Simulation summary

V3Ge(100)/V(100) interface
functional: r2SCAN+rVV10
work per unit area to separate the interface into two free surfaces: 4.59 J/m²
shortest distance across the interface: 2.22 angstrom
contact potential difference Φ(V3Ge) − Φ(V): -0.15 eV

YGe(111)/Ir3Si4(100) interface
functional: r2SCAN+rVV10
work per unit area to separate the interface into two free surfaces: 2.37 J/m²
shortest distance across the interface: 2.49 angstrom
contact potential difference Φ(YGe) − Φ(Ir3Si4): -1.05 eV

NiAl(110)/CoAl(110) interface
functional: r2SCAN+rVV10
work per unit area to separate the interface into two free surfaces: 4.54 J/m²
shortest distance across the interface: 2.45 angstrom
contact potential difference Φ(NiAl) − Φ(CoAl): -0.0987 eV

Pt(100)/Na4OI2(001) interface, fit 2
functional: r2SCAN+rVV10
remark: this method failed a lab check: work of separation
work per unit area to separate the interface into two free surfaces: 0.970 J/m²

RbF(100)/RbTbS2(10-11) interface
functional: r2SCAN+rVV10
work per unit area to separate the interface into two free surfaces: 0.247 J/m²
shortest distance across the interface: 2.61 angstrom
interfacial dipole: 0.213 eV

Pd2Si(11-21)/ZnTe(110) interface
functional: r2SCAN+rVV10
remark: this method failed a lab check: work of separation
work per unit area to separate the interface into two free surfaces: 0.87 J/m²

SiSe2(010)/orthorhombic SrZrO3(010) interface
functional: r2SCAN+rVV10
work per unit area to separate the interface into two free surfaces: 0.376 J/m²
shortest distance across the interface: 3.10 angstrom
interfacial dipole: -0.714 eV

NiSb2(101)/Rb2HgO2(001) interface
functional: r2SCAN+rVV10
remark: this method failed a lab check: work of separation
work per unit area to separate the interface into two free surfaces: 0.287 J/m²

CdCl2(0001)/hexagonal Si3N4(0001) interface
functional: r2SCAN+rVV10
work per unit area to separate the interface into two free surfaces: 0.277 J/m²
shortest distance across the interface: 3.01 angstrom
interfacial dipole: -0.622 eV

Ni2Si(101)/rhombohedral MoS2(0001) interface
functional: r2SCAN+rVV10
remark: this method failed a lab check: work of separation
work per unit area to separate the interface into two free surfaces: 1.12 J/m²

Fdd2 TiP2S6(100) on Pnma BeAl2O4(101)
functional: r2SCAN+rVV10
work per unit area to separate the interface into two free surfaces: 0.37 J/m²
shortest distance across the interface: 1.87 angstrom
interfacial dipole: 1.11 eV

I4/mmm VNi3(001) on I4/mmm MoSi2(001), fit 2
functional: r2SCAN+rVV10
work per unit area to separate the interface into two free surfaces: 4.79 J/m²
shortest distance across the interface: 2.18 angstrom
contact potential difference Φ(VNi3) − Φ(MoSi2): 0.229 eV

P4/mmm TiAl(110) on I-42d CdSnAs2(100)
functional: r2SCAN+rVV10
remark: this method failed a lab check: work of separation
work per unit area to separate the interface into two free surfaces: 1.71 J/m²

Pm-3m PaIr3(111) on Fm-3m Au(111)
functional: r2SCAN+rVV10
work per unit area to separate the interface into two free surfaces: 3.27 J/m²
shortest distance across the interface: 2.91 angstrom
contact potential difference Φ(PaIr3) − Φ(Au): -0.687 eV

Li(100)/FeBO3(10-14) interface
functional: r2SCAN+rVV10
remark: this method failed a lab check: work of separation
work per unit area to separate the interface into two free surfaces: 2.23 J/m²

AlInP2(112) [zincblende (110)]/Sc2O3(110) interface
functional: r2SCAN+rVV10
work per unit area to separate the interface into two free surfaces: 0.858 J/m²
shortest distance across the interface: 1.75 angstrom
interfacial dipole: 1.91 eV

LaB6(111)/GaAsO4(0001) interface
functional: r2SCAN+rVV10
remark: this method failed a lab check: work of separation
work per unit area to separate the interface into two free surfaces: 1.39 J/m²

Bi2GeO5(100)/Cu2ZnGeS4(001) interface
functional: r2SCAN+rVV10
work per unit area to separate the interface into two free surfaces: 0.690 J/m²
shortest distance across the interface: 1.96 angstrom
interfacial dipole: -0.182 eV

LaS(100)/YbIn(100) interface
functional: r2SCAN+rVV10
work per unit area to separate the interface into two free surfaces: 1.20 J/m²
shortest distance across the interface: 2.79 angstrom
contact potential difference Φ(LaS) − Φ(YbIn): -2.03 eV

P42/nmc HfO2(001) on Fm-3m LuN(100)
functional: r2SCAN+rVV10
work per unit area to separate the interface into two free surfaces: 1.50 J/m²
shortest distance across the interface: 2.09 angstrom
interfacial dipole: 1.13 eV

Ar(110)/CaNb2O6(010) interface
functional: r2SCAN+rVV10
work per unit area to separate the interface into two free surfaces: 0.110 J/m²
shortest distance across the interface: 3.17 angstrom
interfacial dipole: -0.269 eV

Mn2Au(001)/NaTlO2(10-14) interface
functional: r2SCAN+rVV10
remark: this method failed a lab check: work of separation
work per unit area to separate the interface into two free surfaces: 3.03 J/m²

FeAs2(010)/TeO3(01-12) interface
functional: r2SCAN+rVV10
work per unit area to separate the interface into two free surfaces: 2.12 J/m²
shortest distance across the interface: 1.79 angstrom
interfacial dipole: -3.21 eV

Fm-3m HfO2(110) on P4/nmm BiOF(001)
functional: r2SCAN+rVV10
work per unit area to separate the interface into two free surfaces: 0.846 J/m²
shortest distance across the interface: 2.19 angstrom
interfacial dipole: 0.545 eV